DFT results

According to r2SCAN, Sr2AlTiS5 in Cmc21 has a DOS effective mass md* of the conduction band of 11 m_e, a conduction band effective density of states Nc at 300 K of 9.3e+20 cm^-3, a gap to the next-higher conduction band in the same spin channel of 0.21 eV, an effective mass of holes of 14 m_e, a m*_DOS,h of 15 m_e and an effective valence band density of states (300 K) of 1.5e+21 cm^-3.

At the r2SCAN+rVV10 level, CuC4N10H10Cl2 in P-1, #2 shows a DOS effective mass md* of the conduction band of 10 m_e, a conduction band effective density of states Nc at 300 K of 8.3e+20 cm^-3, a gap to the next-higher conduction band in the same spin channel of 1.92 eV, a separation between Ec↑ and Ec↓ of 1.98 eV, an effective mass of holes of 5.8 m_e and a m*_DOS,h of 4.2 m_e.

At the r2SCAN+rVV10 level, Br1 Cd2 Sb1 in I-42d, #122 shows a DOS effective mass md* of the conduction band of 0.11 m_e, a conduction band effective density of states Nc at 300 K of 8.7e+17 cm^-3, an energy offset of the second conduction band from the first of 1.97 eV, an effective mass of holes of 2.4 m_e, a m*_DOS,h of 7.2 m_e and an effective valence band density of states (300 K) of 4.9e+20 cm^-3.

At the r2SCAN+rVV10 level, In3 Na7 Se8 in P-1, #2 shows a DOS effective mass md* of the conduction band of 0.22 m_e, a conduction band effective density of states Nc at 300 K of 2.5e+18 cm^-3, an energy offset of the second conduction band from the first of 0.68 eV, an effective mass of holes of 1.0 m_e, a m*_DOS,h of 1.2 m_e and an effective valence band density of states (300 K) of 3.5e+19 cm^-3.

At the r2SCAN+rVV10 level, C14H10CuO4 in P21/c, #14 shows a DOS effective mass md* of the conduction band of 20 m_e, a conduction band effective density of states Nc at 300 K of 2.2e+21 cm^-3, a gap to the next-higher conduction band in the same spin channel of 0.00 eV, a separation between Ec↑ and Ec↓ of 0.57 eV, an effective mass of holes of 6.5 m_e and a m*_DOS,h of 4.0 m_e.

According to r2SCAN, Co2 Pt1 Rb2 S4 in Fmmm, #69 has a DOS effective mass md* of the conduction band of 1.8 m_e, a conduction band effective density of states Nc at 300 K of 5.8e+19 cm^-3, a gap to the next-higher conduction band in the same spin channel of 0.16 eV, an effective mass of holes of 6.2 m_e, a m*_DOS,h of 6.1 m_e and an effective valence band density of states (300 K) of 3.7e+20 cm^-3.

At the r2SCAN+U+rVV10 level, Be2 Cl8 Mn1 Rb1 in P-1, #2 shows a DOS effective mass md* of the conduction band of 1.9 m_e, a conduction band effective density of states Nc at 300 K of 6.4e+19 cm^-3, a separation between Ec↑ and Ec↓ of 2.98 eV, an effective mass of holes of 2.2 m_e, a m*_DOS,h of 2.5 m_e and an effective valence band density of states (300 K) of 9.7e+19 cm^-3.

At the r2SCAN+U level, In1 Mg1 O4 V1 in P4122, #91 shows a DOS effective mass md* of the conduction band of 0.47 m_e, a conduction band effective density of states Nc at 300 K of 8.2e+18 cm^-3, a gap to the next-higher conduction band in the same spin channel of 0.28 eV, an effective mass of holes of 9.7 m_e, a m*_DOS,h of 13 m_e and an effective valence band density of states (300 K) of 1.2e+21 cm^-3.